Q: What does MACE-MPA-0 (machine-learned potential) give for EuMg<sub>5</sub> (space group C2/m) (remark: doubtful: it relaxed to a cell whose proportions differ from the given one's by over 8%)?
A: The volume of the conventional unit cell is 313.3 Å³, the number of formula units Z is 2 and the volume per atom is 26.11 Å³.

Task: estimate the r²SCAN+rVV10 result for Cs<sub>3</sub>LuBr<sub>6</sub> (space group P2<sub>1</sub>/c).
Answer: volume of the conventional unit cell 828.0 Å³ and number of atoms in the cell 20